Calculated properties

Within r2SCAN meta-GGA, ScAcAgKSe4 [P2/m] (remark: doubtful: the cell and its end members may not have kept one structure) is found to have an energy of mixing from K2AcScSe4 and Ag2AcScSe4 in the P2/m structure of -0.681 meV/atom.